Simulation summary

When InI2F (I4/m, no. 87) is calculated with r2SCAN+rVV10, the principal EFG component Vzz at I is 74.26 10²¹ V/m², the field-gradient asymmetry (Vxx − Vyy)/Vzz at the I nucleus is 0.02 and the highest pure quadrupole resonance frequency of iodine-127 is 370.6 MHz.
When SnI2Cl6 (I4/m) is calculated with DFT (r2SCAN), the principal EFG component Vzz at I is 193.52 10²¹ V/m², the field-gradient asymmetry (Vxx − Vyy)/Vzz at the I nucleus is 0.08 and the highest pure quadrupole resonance frequency of iodine-127 is 964.5 MHz.
We ran DFT (r2SCAN) on beta-tellurium(I) iodide and found that its principal EFG component Vzz at I is 99.64 10²¹ V/m², its field-gradient asymmetry (Vxx − Vyy)/Vzz at the I nucleus is 0.01 and its highest pure quadrupole resonance frequency of iodine-127 is 497.2 MHz.
When PICl6 (P-42_1m, no. 113) is calculated with r2SCAN+D4, the principal EFG component Vzz at I is 178.37 10²¹ V/m², the field-gradient asymmetry (Vxx − Vyy)/Vzz at the I nucleus is 0.00 and the highest pure quadrupole resonance frequency of iodine-127 is 890.2 MHz.